{"compound": "PtSiO4", "space_group": "Pnc2", "method": "DFT (r2SCAN)", "ρ_calc [g/cm³]": 8.68, "energy relative to the most stable decomposition products [meV/atom]": 169, "cohesive energy per atom [eV per atom]": 5.27}
{"compound": "amorphous Si38Al27Mg25Zr10 oxide", "method": "r²SCAN+rVV10", "remark": "a learned potential made the glass", "volumetric mass density [g/cm³]": 3.114, "Young's modulus of elasticity [GPa]": 107.335, "mean cationic coordination number ⟨CN⟩": 4.538, "average bond length [Å]": 1.847, "E_form [eV per atom]": -3.111}
{"compound": "Ag2Te3", "space_group": "Fdd2", "method": "r²SCAN+rVV10", "ρ_calc [g/cm³]": 7.53, "energy relative to the most stable decomposition products [meV/atom]": 109, "cohesive energy per atom [eV per atom]": 2.71, "DOS at the Fermi level [per eV per atom]": 0.37}
{"compound": "monoclinic Sr2PtHfO6", "space_group": "C2/m, no. 12", "method": "DFT (r2SCAN)", "ρ_calc [g/cm³]": 8.27}
{"compound": "monoclinic K3Mg3Mn2Zn7SbP8", "space_group": "Cm, no. 8", "method": "DFT (r2SCAN)", "ρ_calc [g/cm³]": 3.64, "energy relative to the most stable decomposition products [meV/atom]": 34, "cohesive energy per atom [eV per atom]": 2.78}
{"compound": "RhVO4", "space_group": "I41md", "method": "r²SCAN+U", "ρ_calc [g/cm³]": 5.95, "energy relative to the most stable decomposition products [meV/atom]": 20}
{"compound": "amorphous As39Ge7Si6S48", "method": "a learned potential", "volumetric mass density [g/cm³]": 3.027, "number density of atoms [atoms/nm³]": 35.482, "⟨CN⟩": 2.655}
{"compound": "tetragonal Mg3Au2In", "space_group": "P4/mmm, no. 123", "method": "DFT (r2SCAN)", "ρ_calc [g/cm³]": 8.363, "average nearest-neighbor distance ⟨d_NN⟩ [Å]": 2.876, "lattice parameter a [Å]": 3.245, "⟨d⟩ from the Au site to its 13 NNs [Å]": 2.990}
{"compound": "MnPtSi", "space_group": "Pnma", "method": "DFT (r2SCAN)", "ρ_calc [g/cm³]": 10.62, "energy relative to the most stable decomposition products [meV/atom]": -65, "cohesive energy per atom [eV per atom]": 5.19, "DOS at the Fermi level [per eV per atom]": 0.40}
{"compound": "Al0.29Ta0.27Hf0.25Si0.19O1.99 glass", "method": "r²SCAN+rVV10", "remark": "a learned potential made the glass", "density d [g/cm³]": 6.02}
{"compound": "PbO", "space_group": "Cmcm", "method": "r²SCAN+rVV10", "ρ_calc [g/cm³]": 8.15, "energy relative to the most stable decomposition products [meV/atom]": 41, "cohesive energy per atom [eV per atom]": 4.21, "expt.": "PbO (phase not stated): density 9.5 g/cm³ (given as relative density), cohesive energy 661.5 kJ/mol (298 K)"}
{"compound": "monoclinic Ca4Ag", "space_group": "C2/c, no. 15", "method": "DFT (r2SCAN)", "ρ_calc [g/cm³]": 2.42}
{"compound": "orthorhombic Zr3SeS5", "space_group": "Pmn21, no. 31", "method": "r²SCAN+rVV10", "ρ_calc [g/cm³]": 4.05, "energy relative to the most stable decomposition products [meV/atom]": 25, "cohesive energy per atom [eV per atom]": 5.74}
{"compound": "ZrAuGe2", "space_group": "P4/mmm", "method": "DFT (r2SCAN)", "ρ_calc [g/cm³]": 10.06, "average nearest-neighbor distance ⟨d_NN⟩ [Å]": 2.882, "lattice parameter a [Å]": 4.350, "unit cell dimension c [Å]": 3.782, "⟨d⟩ from the Ge site to its 12 NNs [Å]": 2.947}
{"compound": "Tl2PdAs2Se5", "space_group": "C2/c", "method": "r²SCAN+rVV10", "ρ_calc [g/cm³]": 6.71, "energy relative to the most stable decomposition products [meV/atom]": 45, "cohesive energy per atom [eV per atom]": 3.15}
{"compound": "CaBe2P2", "space_group": "P-3m1", "method": "DFT (r2SCAN)", "ρ_calc [g/cm³]": 2.49, "energy relative to the most stable decomposition products [meV/atom]": -121, "cohesive energy per atom [eV per atom]": 4.16}
{"compound": "InSnOx glass (In:Sn = 59:41)", "method": "r²SCAN+rVV10", "remark": "a learned potential made the glass", "density d [g/cm³]": 6.75}
{"compound": "silicon titanium oxynitride glass (Si0.94Ti0.06O1.607N0.262)", "method": "a learned potential", "volumetric mass density [g/cm³]": 2.400, "number density of atoms [atoms/nm³]": 70.712, "mean cationic coordination number": 4.023}
{"compound": "orthorhombic Sc2Ni2Si3", "space_group": "Cmcm, no. 63", "system": "spin polarisation off", "method": "DFT (r2SCAN)", "ρ_calc [g/cm³]": 4.72, "cohesive energy per atom [eV per atom]": 5.31, "DOS at the Fermi level [per eV per atom]": 0.429}
{"compound": "cubic ordered Zr0.5Ti0.5Co", "space_group": "Fm-3m, no. 225", "method": "DFT (r2SCAN)", "ρ_calc [g/cm³]": 7.12, "energy relative to the most stable decomposition products [meV/atom]": 40, "cohesive energy per atom [eV per atom]": 5.28, "DOS at the Fermi level [per eV per atom]": 0.54}
{"compound": "triclinic CaMo6S8", "space_group": "P-1, no. 2", "method": "DFT (r2SCAN)", "ρ_calc [g/cm³]": 5.14, "cohesive energy per atom [eV per atom]": 5.00, "DOS at the Fermi level [per eV per atom]": 0.342}
{"compound": "YSnSe3", "space_group": "Imm2", "method": "DFT (r2SCAN)", "ρ_calc [g/cm³]": 5.11, "energy relative to the most stable decomposition products [meV/atom]": 126, "cohesive energy per atom [eV per atom]": 4.18, "DOS at the Fermi level [per eV per atom]": 0.58}
{"compound": "Ta0.59Nb0.41Ox glass", "method": "r²SCAN+rVV10", "remark": "a learned potential made the glass", "volumetric mass density [g/cm³]": 6.004, "Young's modulus of elasticity [GPa]": 74.779, "mean cationic coordination number ⟨CN⟩": 5.524, "average bond length [Å]": 1.949, "E_form [eV per atom]": -2.943}
{"compound": "silicon aluminum zirconium oxynitride glass (Si0.65Al0.21Zr0.14O0.74N0.77)", "method": "r²SCAN+rVV10", "remark": "a learned potential made the glass", "density d [g/cm³]": 3.36}
{"compound": "glassy Mo0.5Si0.32Ta0.18", "method": "DFT (r2SCAN)", "remark": "a learned potential made the glass", "density d [g/cm³]": 9.65}
{"compound": "YScNbN3", "space_group": "P3m1", "method": "DFT (r2SCAN)", "ρ_calc [g/cm³]": 6.20, "energy relative to the most stable decomposition products [meV/atom]": 140, "cohesive energy per atom [eV per atom]": 6.59, "DOS at the Fermi level [per eV per atom]": 0.21}
{"compound": "KNaLiAs", "space_group": "P63mc", "method": "DFT (r2SCAN)", "ρ_calc [g/cm³]": 2.17, "energy relative to the most stable decomposition products [meV/atom]": 41, "cohesive energy per atom [eV per atom]": 2.18}
{"compound": "TaSb2BiO10", "space_group": "Cm", "system": "at 8 GPa", "method": "DFT (r2SCAN)", "ρ_calc [g/cm³]": 7.281, "average nearest-neighbor distance ⟨d_NN⟩ [Å]": 1.927, "⟨d⟩ from the Sb site to its 6 NNs [Å]": 1.946}
{"compound": "C2H3AgClN", "space_group": "P21/m", "method": "r²SCAN+D3(BJ)", "ρ_calc [g/cm³]": 2.935, "average nearest-neighbor distance ⟨d_NN⟩ [Å]": 1.386, "lattice parameter a [Å]": 3.751, "unit cell dimension b [Å]": 6.184, "unit cell dimension c [Å]": 9.057, "conventional-cell β [degrees]": 96.73}
{"compound": "Na4Ce3YS8", "space_group": "R-3m", "method": "DFT (r2SCAN)", "ρ_calc [g/cm³]": 3.66}
{"compound": "tetragonal Pd4Au3Sn", "space_group": "I4/mmm, no. 139", "method": "DFT (r2SCAN)", "ρ_calc [g/cm³]": 14.30, "energy relative to the most stable decomposition products [meV/atom]": 13, "cohesive energy per atom [eV per atom]": 4.00, "DOS at the Fermi level [per eV per atom]": 0.37}
{"compound": "orthorhombic YPdAg2", "space_group": "Pmmn, no. 59", "method": "DFT (r2SCAN)", "ρ_calc [g/cm³]": 8.98, "energy relative to the most stable decomposition products [meV/atom]": 1, "cohesive energy per atom [eV per atom]": 3.98, "DOS at the Fermi level [per eV per atom]": 0.34}